1. orthorhombic SnInCu2 (Amm2, orthorhombic): r2SCAN+SOC (remark: doubtful: it includes the strain energy of another functional's geometry) total-energy difference E − E_Pmmn 50.15 meV atom⁻¹